Calculated properties

ZrZnAl2 (space group P4/mmm, #123) / DFT-PBEsol / conventional cell volume (4 atoms): 65.82 Å³ / volume per atom: 16.46 Å³
K2WO4 (space group C2/m, #12) / DFT-HSE06 / unit cell volume (28 atoms): 527.8 Å³ / volume per atom: 18.85 Å³